## rock-salt YN (Fm$\bar{3}$m)
PBE results
cell volume V: 117.4 Å³
number of atoms in the cell: 8
volume per atom: 14.67 Å³

## CuCoTi$_2$ (P2$_1$/m)
PET-OMat-S (machine-learned potential) results
cell volume V: 111.2 Å³
number of formula units Z: 2

## InPb$_2$GeS$_5$ (Cmc2$_1$)
r2SCAN results
cell volume V: 856.1 Å³
number of formula units Z: 4

## Hf2SnSTeSe4 (P1)
rVV10 results
cell volume V: 244.9 Å³
number of atoms in the cell: 9

## CuAl (P4/mmm)
r2SCAN results
cell volume V: 25.97 Å³
number of formula units Z: 1

## TiNb2TaCo4Si4 (Pmm2)
PET-OMat-S (machine-learned potential) results
cell volume V (12 atoms): 162.7 Å³

## GaAg$_2$PdF$_6$ (P$\bar{1}$)
SevenNet-l3i5 (machine-learned potential) results
cell volume V: 141.5 Å³
number of formula units Z: 1
volume per atom: 14.15 Å³

## CuAgTi (I4mm)
SevenNet-l3i5 (machine-learned potential) results
cell volume V (6 atoms): 92.32 Å³
volume per atom: 15.39 Å³